## H4FeO2Br2 (C2/m), Cr substituting for Fe, 1 in 5
PBEsol results
energy of substitution: -0.72 eV

## COTe (R3m), at 1 GPa
r²SCAN+D3(BJ) results
calculated minimum direct band gap: 3.093 eV

## elpasolite Cs2AgScBr6
r²SCAN, without spin-orbit coupling, averaged at 300 K, over all directions results
avg. m_h*: 0.88 m_0

## orthorhombic LaNi2GaN (Cmcm)
r2SCAN results
lanthanum electric field gradient (V_zz): 13.4 ×10²¹ V/m²
η_Q(La): 0.48
magnitude of C_Q(La): 66.8 MHz
highest La NQR frequency: 14.0 MHz
nickel electric field gradient (V_zz): -1.26 ×10²¹ V/m²
η_Q(Ni): 0.14

## monoclinic K2AcBiS4 (P2/m)
r²SCAN+rVV10 results
energy above hull (E_hull): 8 meV per atom
cohesion energy: 4.13 eV/atom
density: 4.64 g/cm^3
energy of formation including the spin-orbit interaction: -1.518 eV/atom

## MnAl2 (P4/mmm)
r2SCAN results
volume per atom: 16.3 Å3/atom

## orthorhombic In3PAs2 (Imm2), -0.8% isotropic strain within the (001) plane
GFN1-xTB (tight binding) results
volume per atom: 27.4 Å3/atom

## rhombohedral CaPtH6 (R-3m)
r2SCAN results
net spin moment: 0.00 Bohr magnetons per atom

## Mg11Zn(NO3)2(OH)14F8 (P1)
r²SCAN+rVV10 results
density: 2.65 g/cm^3
energy relative to competing phases: 41 meV per atom
cohesion energy: 4.39 eV/atom

## orthorhombic CsCaPdF6 (Imma)
r2SCAN results
formation energy: -2.78 eV/atom

## cubic Ta3Cr3N (Fd-3m), migration of the N vacancy, path: the easiest
r²SCAN on a learned potential's paths results
migration barrier: 3.29 eV

## orthorhombic SrScPO (Pmc21)
r2SCAN results
remark: signs depend on the cell's orientation
ionic part of the EO coefficient r33: 2.58 pm/V
ionic part of the EO coefficient r42: 0.51 pm/V
ionic part of the EO coefficient r23: 0.20 pm/V
ionic part of the EO coefficient r13: 0.55 pm/V
ionic part of the EO coefficient r51: 0.00 pm/V